Simulation summary

r2SCAN+U+rVV10 predicts that CoMnO4 (C2/m) has a site moments (Co) of 1.14 μB.

r²SCAN predicts that NbNi14Al (P4/mmm) has a site moments (Nb) of -0.13 μB.

r²SCAN gives Na3CeRh2Se6 (C2/m) a site moments (Ce) of 0.91 μB and a site moments (Rh) of 0.04 μB.

r2SCAN+rVV10 predicts that C22H30CoN12O8 (P-1) has a site moments (Co) of 2.61 μB.

r²SCAN predicts that Y3GeC (Pnma) has a site moments (Ge) of -0.04 μB and a site moments (C) of -0.07 μB.

r²SCAN predicts that LiPb2OsO6 (P2_1/c) has a site moments (Os) of 0.50 μB.

r²SCAN gives Nb3WFe8 (P3m1) a site moments (W) of 0.26 μB.

r2SCAN+rVV10 gives NaEu2Se3 (Immm) a site moments (Eu) of 6.53 μB.

r2SCAN+U+rVV10 predicts that InVBr4 (C2/m) has a site moments (In) of -0.28 μB and a site moments (V) of 2.49 μB.

r2SCAN+rVV10 gives Rb2AgPuCl6 (I4/m) a site moments (Pu) of 4.69 μB.

r2SCAN+U predicts that Li2Mn3RhO8 (C2/m) has a site moments (Rh) of 0.03 μB.

r²SCAN predicts that D019 Mn3Ga has a site moments (Ga) of -0.07 μB.

r²SCAN predicts that La4YMg (P4/mmm) has a site moments (Y) of 0.62 μB and a site moments (Mg) of 0.12 μB.

r²SCAN predicts that Mn5S6 (P-31c) has a site moments (S) of 0.00 μB.

r2SCAN+U predicts that NaZr2TiF11 (C2/m) has a site moments (Ti) of 1.38 μB.

r²SCAN predicts that CuZnRhO4 (Imma) has a site moments (Cu) of 0.93 μB and a site moments (Rh) of 0.18 μB.